Simulation summary

With r2SCAN+rVV10, we obtain for PaOBr2 (space group R3m) a plasma energy ħω_p of 0.29 eV, a Fermi velocity vF (rms) of 1.89 ×10⁵ m/s, a lowest free-carrier plasma energy of 0.02 eV, a maximum plasma energy ħω_p of 0.36 eV, a ρ × λ (best axis) of 780 ×10⁻¹⁶ Ω m² and a spin polarisation of the current of 100 %.
With r2SCAN+rVV10, we obtain for BeAlB (space group F-43m) a bulk modulus B of 146 GPa.
Calculations on RbZn2SbH2 (space group Cmcm) with HSE06 yield a calculated VBM–CBM gap of 2.2 eV.
With r2SCAN+rVV10, we obtain for elpasolite Cs2LiYCl6 (space group Fm-3m) an E_form of -2.5 eV atom⁻¹.